## C15H18NOP [P21]
r2SCAN+rVV10 results
ΔHf: -0.08 eV per atom

## O6 Pm1 Sb1 Ti1 [P312, trigonal]
r2SCAN meta-GGA results
ΔHf: -2.82 eV per atom

## Ga1 O3 Si1 [P3̄1m, trigonal]
r2SCAN meta-GGA results
ΔHf: -2.29 eV per atom

## HfMn2Ni9 [I4/mmm], I4/mmm order with 67% unlike pairs
PET-OMat-S (machine-learned potential) results
ΔHf: -0.23 eV per atom

## lanthanum tungsten nitride (LaWN₃) [C2/c, monoclinic]
DFT-LDA results
ΔHf: -1.22 eV per atom

## Li1 O6 Os1 Sb2 [R3, rhombohedral]
r2SCAN meta-GGA results
remark: doubtful: it includes the strain energy of another functional's geometry
ΔHf: -1.30 eV per atom

## SiS2-type beryllium dibromide
MACE-MPA-0 (a learned potential that was trained on PBE), at its own relaxed structure and not DFT's results
ΔHf: -1.05 eV per atom
expt.: formation enthalpy = -88.4 kcal/mol (298 K)

## barium metatantalate (BaTa₂O₆) [Pbam, orthorhombic]
HSE06 hybrid DFT results
ΔHf: -3.12 eV per atom

## Co1 Pt1 Ti1 Zn1 [F4̄3m, cubic]
PET-OMat-S (machine-learned potential) results
remark: not the ground state
ΔHf: -0.57 eV per atom

## ordered Zr₀.₅Ti₀.₅Pt₅ [C2/m, monoclinic]
BEEF-vdW results
remark: doubtful: it includes the strain energy of another functional's geometry
ΔHf: -0.62 eV per atom

## Rh1 Sn2 [I4/mcm, tetragonal]
r2SCAN meta-GGA results
ΔHf: -0.36 eV per atom

## Si2 Sn1 Ti5 [I4/mcm, tetragonal]
DFT (PBEsol) results
ΔHf: -0.67 eV per atom

## Ir3 Si2 Y1 [Imma, orthorhombic]
r2SCAN meta-GGA results
ΔHf: -1.04 eV per atom

## Ge1 La2 Lu2 O1 Si1 [Cmmm, orthorhombic]
SevenNet-l3i5 (machine-learned potential) results
ΔHf: -1.45 eV per atom

## Sr4 Zn1 [I4/m, tetragonal]
PET-OMAD-S (machine-learned potential) results
ΔHf: -0.03 eV per atom

## Mn5RhIr4Pd [P4/nmm]
r2SCAN meta-GGA results
ΔHf: -0.42 eV per atom